DFT results

r²SCAN gives VPa4O10 (space group R-3m) a density of states at the Fermi level of 0.60 per eV per atom.